First-principles data

Formula	Space group	Functional	Mean electron effective mass [m_e]
Cs3BSe3O12	#14	DFT (r2SCAN)	1.10
Rb2PtAuO4	#38	DFT (r2SCAN)	46.00